{"compound": "Mg2Cd3Te5", "space_group": "I-4m2", "method": "CHGNet 0.3.0 (machine-learned potential)", "unit cell volume [Å³]": 709.4, "number of formula units Z": 2}
{"compound": "intermetallic Ti4CuNiAl6", "space_group": "#164", "method": "DFT-r2SCAN", "remark": "doubtful", "unit cell volume (12 atoms) [Å³]": 179.5}
{"compound": "Sn3GeO8", "space_group": "#115", "method": "rigid-ion Morse (force field)", "volume of the conventional unit cell (12 atoms) [Å³]": 149.9, "volume per atom [Å³]": 12.49}
{"compound": "cadmium tin magnesium oxide CdSnMgO3", "space_group": "#25", "method": "DFT-PBEsol", "cell volume V (12 atoms) [Å³]": 204.3}
{"compound": "cubic PbZrO3", "space_group": "Pm-3m", "method": "rVV10", "volume of the conventional unit cell (5 atoms) [Å³]": 73.92}
{"compound": "In2B3N5", "space_group": "I-4m2", "method": "DFT-r2SCAN", "cell volume [Å³]": 181.9, "number of atoms in the cell": 20}
{"compound": "tungsten molybdenum oxide W3MoO8", "space_group": "#187", "method": "rev-vdW-DF2", "unit cell volume (12 atoms) [Å³]": 136.2}
{"compound": "epsilon-Bi2O3", "method": "MACE-MPA-0 (machine-learned potential)", "remark": "doubtful: it relaxed to a cell whose proportions differ from the given one's by over 8%", "unit-cell volume [Å³]": 414.6, "number of formula units Z": 4}